Simulation summary

When intermetallic RuAl (space group P2/m) is calculated with DFT (PBEsol), the unit cell volume is 81.88 Å³ and the number of atoms in the cell is 6.
When Ag1 Al2 I1 S3 (space group Cm) is calculated with HSE06 hybrid DFT, the unit cell volume is 348.1 Å³, the number of formula units Z is 2 and the volume per atom is 24.87 Å³.